Simulation summary

Calculations on Dy2Se3 in Pnma with HSE06, without spin-orbit coupling (remark: 4f levels left out) yield a computed photodiode E_g of 0.78 eV.